triclinic MgFe3(PO4)3 (P1, no. 1) was studied in r²SCAN+U, where its formation energy equals -2.27 eV/atom.
orthorhombic CsYZnSe3 (Cmcm, no. 63) was studied in PBE, where its formation energy equals -1.44 eV/atom.
Within r2SCAN, hexagonal KAlSi (P63/mmc, no. 194) is found to have a formation energy of -0.11 eV/atom.
Within HSE06, rhombohedral Al6PAs5 (R3, no. 146) is found to have a formation energy of -0.65 eV/atom.
monoclinic CaY2BeO5 (P21/c, no. 14) was studied in r2SCAN, where its formation energy equals -3.43 eV/atom.
monoclinic WSn2S4Se2 (C2/m, no. 12) was studied in vdW-DF3-opt2 (remark: doubtful: it includes the strain energy of another functional's geometry), where its formation energy equals -0.41 eV/atom.
Within PBEsol, orthorhombic WMo (Cmmm, no. 65) is found to have a formation energy of 0.00 eV/atom.
Within r2SCAN, Sc2Ge3 (Immm) is found to have a formation energy of -0.66 eV/atom.